{"formula": "Ag4Sn", "sg": "C2/m, No. 12", "xc": "r²SCAN", "d_min(Ag–first shell) [Å]": 2.905, "first-shell Ag bond distance (max.) [Å]": 3.014}